Ag2InAl [Pmm2] | DFT-r2SCAN | ε1 at 633 nm: -21 | imaginary part of the relative permittivity at 633 nm: 22
Ga5AgTi4 [P4/mmm] | DFT-r2SCAN | ε1 at 633 nm: 2.3 | imaginary part of the relative permittivity at 633 nm: 19
MoZr2 [C2/m] | DFT-r2SCAN | ε1 at 633 nm: 3.9 | imaginary part of the relative permittivity at 633 nm: 22
Cu2LaSr3O8 [Amm2] | DFT-r2SCAN | ε1 at 633 nm: 1.8 | imaginary part of the relative permittivity at 633 nm: 4.0
ordered Hf0.5Ti0.5In [P4/mmm] | DFT-r2SCAN | ε1 at 633 nm: 3.6 | imaginary part of the relative permittivity at 633 nm: 17
Ta3FeRu2 [Cmmm] | DFT-r2SCAN | ε1 at 633 nm: 6.0 | imaginary part of the relative permittivity at 633 nm: 22
Sn3Ir2Sc3 [P-62m] | DFT-r2SCAN | ε1 at 633 nm: -2.3 | imaginary part of the relative permittivity at 633 nm: 17
Nb2ZrGe [Cmcm] | DFT-r2SCAN | ε1 at 633 nm: -2.7 | imaginary part of the relative permittivity at 633 nm: 23
RhRuMn6 [P4/mmm] | DFT-r2SCAN | ε1 at 633 nm: 3.4 | imaginary part of the relative permittivity at 633 nm: 27
In5NbSc6 [Cmmm] | DFT-r2SCAN | ε1 at 633 nm: 1.1 | imaginary part of the relative permittivity at 633 nm: 22
Al9Ir3Sr2 [Cmcm] | DFT-r2SCAN | ε1 at 633 nm: 8.6 | imaginary part of the relative permittivity at 633 nm: 13
Zn5Pt4Ni [P4/mmm] | DFT-r2SCAN | ε1 at 633 nm: -6.2 | imaginary part of the relative permittivity at 633 nm: 16